Computed values

Task: estimate the r²SCAN+U result for Rb5PuO6 (rubidium plutonium oxide) (C2/m, monoclinic).
Answer: magnetization 0.048 T

Task: estimate the r²SCAN+rVV10 result for IMnTe (Pmmn, orthorhombic).
Answer: magnetization 0.52 T and spin polarisation at the Fermi level 100 %